First-principles data

When NiAs-type BaO in P63/mmc is calculated with vdW-DF, the volume of the unit cell (4 atoms) is 87.01 Å³ and the volume per atom is 21.75 Å³. When Mn5Pb2Al in No. 139 is calculated with DFT-r2SCAN (remark: doubtful), the volume of the unit cell is 290.0 Å³, the number of formula units Z is 2 and the volume per atom is 18.12 Å³. We ran HSE06+D3 on GeW7S16 in No. 187 and found that its volume of the unit cell is 411.8 Å³ and its number of formula units Z is 1. When YHBr2 in P63/mmc is calculated with rVV10, the volume of the unit cell is 179.0 Å³ and the number of formula units Z is 2. When fluorite-type RaF2 is calculated with PET-MAD-S 1.6 (machine-learned potential), the volume of the unit cell (12 atoms) is 270.1 Å³. We ran DFT-r2SCAN on Sr3N2 in No. 12 and found that its volume of the unit cell (30 atoms) is 638.1 Å³. When Pt2SSeTe2 in No. 8 is calculated with r²SCAN+rVV10+SOC, the volume of the unit cell (12 atoms) is 262.8 Å³. When ScAuCo4 in F-43m is calculated with SevenNet-l3i5 (machine-learned potential), the volume of the unit cell (Z = 4) is 322.5 Å³ and the volume per atom is 13.44 Å³. We ran DFT-r2SCAN on WFeCo in No. 74 and found that its volume of the unit cell (12 atoms) is 149.6 Å³. We ran DFT-PBEsol on quaternary Heusler MnCoNiSn in F-43m and found that its volume of the unit cell (Z = 4) is 209.6 Å³. We ran DFT-r2SCAN on Si7N8 in No. 44 and found that its volume of the unit cell is 352.8 Å³, its number of formula units Z is 2 and its volume per atom is 11.76 Å³. When Mg2CdZnS3Te in No. 6 is calculated with PET-MAD-S 1.6 (machine-learned potential), the volume of the unit cell is 198.7 Å³ and the number of formula units Z is 1. We ran DFT-PBEsol on Sc2GaN3 in No. 12 and found that its volume of the unit cell (Z = 4) is 254.7 Å³. When GaAl5Sb6 in No. 25 is calculated with DFT-PBEsol, the volume of the unit cell (Z = 1) is 350.6 Å³. When KHfAsSe in No. 160 is calculated with DFT-r2SCAN, the volume of the unit cell (hexagonal axes) is 310.4 Å³, the number of atoms in the cell is 12 and the volume per atom is 25.87 Å³. We ran DFT-PBEsol on Ge2Sb2Te5 in No. 8 and found that its volume of the unit cell is 538.4 Å³ and its number of formula units Z is 2. We ran HSE06+D3(BJ) on SiGe5P6 in No. 8 and found that its volume of the unit cell (Z = 2) is 489.0 Å³. When Sr2HgO2Br2 in C2/m is calculated with DFT-PBEsol, the volume of the unit cell (Z = 2) is 319.9 Å³. When PdPt3Sc4O14 in No. 166 is calculated with DFT-r2SCAN, the volume of the unit cell (hexagonal axes) is 716.1 Å³ and the number of atoms in the cell is 66. When rock-salt ScS in No. 225 is calculated with DFT-PBEsol, the volume of the unit cell is 136.7 Å³ and the number of formula units Z is 4. We ran DFT-r2SCAN on EuCa in P4/mmm (remark: not the ground state) and found that its volume of the unit cell is 86.79 Å³ and its number of atoms in the cell is 2. We ran TPSSh on BeCdSi2As4 in No. 82 and found that its volume of the unit cell is 343.7 Å³, its number of formula units Z is 2 and its volume per atom is 21.48 Å³. We ran PET-OMat-S (machine-learned potential) on InGa2Al2Sb5 in No. 160 and found that its volume of the unit cell (hexagonal axes) is 941.1 Å³ and its number of formula units Z is 3. When CdAlCl4 in No. 147 is calculated with r²SCAN+rVV10, the volume of the unit cell (12 atoms) is 319.8 Å³. When RbKCl2 in No. 123 is calculated with MACE-MPA-0 (machine-learned potential), the volume of the unit cell is 140.4 Å³ and the number of formula units Z is 1. When ThOSe in No. 129 is calculated with revPBE, the volume of the unit cell is 117.6 Å³ and the number of atoms in the cell is 6. We ran DFT-r2SCAN on Sr5CoP4 in No. 2 and found that its volume of the unit cell (Z = 8) is 2214 Å³ and its volume per atom is 27.67 Å³. When PbGe5Si2 in No. 25 is calculated with HISS+SOC, the volume of the unit cell is 187.3 Å³ and the number of formula units Z is 1. When BaAuSn3 in No. 107 is calculated with SevenNet-l3i5 (machine-learned potential), the volume of the unit cell is 294.6 Å³, the number of formula units Z is 2 and the volume per atom is 29.46 Å³. When AgGaSSe in No. 24 is calculated with DFT-PBE, the volume of the unit cell (Z = 4) is 383.9 Å³ and the volume per atom is 23.99 Å³. When ZrVSi in No. 129 is calculated with DFT-r2SCAN, the volume of the unit cell (6 atoms) is 97.86 Å³. We ran DFT-r2SCAN on HgVS2 in No. 13 and found that its volume of the unit cell is 169.4 Å³ and its number of atoms in the cell is 8.